Computed values

Formula; Symmetry; Functional; Magnetization M [Bohr magnetons per atom]
half-Heusler MnPdTe; -; r2SCAN; 0.00
Lu₂NiCoO₆; P2₁/c, monoclinic; r²SCAN+U; 0.30
IrAl₄Si; I4/mcm, tetragonal; r2SCAN; 0.00
Li2BaBr4; I-42m; r²SCAN+rVV10; 0.00